Simulation summary

monoclinic B$_{3}$O$_{6}$Sb (space group C2), at 300 K by DFT (r2SCAN) → third-order force as a percentage of the second-order force for classical thermal displacements 12
ZnRuTeO6 (space group P42nm), at 300 K by DFT (r2SCAN) → third-order force as a percentage of the second-order force for classical thermal displacements 13, four-phonon scattering as a percentage of all scattering of heat-carrying phonons 4, off-diagonal contribution to lattice thermal conductivity in percent 2